Calculated properties

With r2SCAN+rVV10, we obtain for a random solid solution of CuxAg1−xGaTe2 (x = 0.35) in I-42d, no. 122 an atomic volume of 29 Å³/atom.

With PET-OMat-S (machine-learned potential), we obtain for CoRh6Au in P4/mmm, no. 123 (remark: not the ground state) an atomic volume of 14 Å³/atom.